Simulation summary

- RbBrCl6 [C2/m]: r2SCAN+rVV10 unit cell volume (16 atoms) 492.2 Å³
- BaLaFe2O6 [P4/mmm]: PBEsol unit cell volume (10 atoms) 115.8 Å³
- AgNO3 [R3c]: r2SCAN+rVV10 unit cell volume (hexagonal axes) 360.0 Å³, number of formula units Z 6
- Ba2GaPt4Zn3 [P-4m2]: r2SCAN unit cell volume (10 atoms) 206.8 Å³
- B2 AlFe: r2SCAN unit cell volume (2 atoms) 25.26 Å³
- InOY3 [P1]: r2SCAN+rVV10 unit cell volume 251.0 Å³, number of atoms in the cell 10, volume per atom 25.10 Å³
- Ga6InP2Sb5 [R3m]: MACE-MPA-0 (machine-learned potential) unit cell volume (hexagonal axes, 42 atoms) 1174 Å³
- ErPt2Si2 [I4/mmm]: MACE-MPA-0 (machine-learned potential) unit cell volume (Z = 2) 170.6 Å³
- AsLaNNi [P-6m2]: r2SCAN unit cell volume 64.64 Å³, number of formula units Z 1, volume per atom 16.16 Å³
- CdSe2Sn2Te [P3m1]: rev-vdW-DF2 unit cell volume 171.2 Å³, number of formula units Z 1, volume per atom 28.53 Å³
- KBaHgSb [F-43m]: MACE-MPA-0+D3(BJ) (machine-learned potential) unit cell volume 550.3 Å³, number of formula units Z 4
- GeP2Si [P3m1]: LDA unit cell volume 89.69 Å³, number of formula units Z 1
- AuIn3P2Te2 [P-4m2]: r2SCAN unit cell volume 234.9 Å³, number of atoms in the cell 8
- In3Al3P2Sb4 [P3m1]: GAM unit cell volume (Z = 1) 366.1 Å³
- FeHf2Sn2Zr4 [Amm2]: PET-OMat-S (machine-learned potential) unit cell volume (18 atoms) 381.8 Å³
- CuPd7 [I4/mmm]: SevenNet-l3i5 (machine-learned potential) unit cell volume 240.9 Å³, number of atoms in the cell 16